With DFT-r2SCAN, we obtain for Sc₂AuSi₂ (space group P4/mbm) a real part of the relative permittivity at 633 nm of 3.7 and an imaginary dielectric function ε_2(633 nm) of 18.
With DFT-r2SCAN, we obtain for Ba3Cu2Ge4 (space group C2/m) a real part of the relative permittivity at 633 nm of 3.0 and an imaginary dielectric function ε_2(633 nm) of 9.8.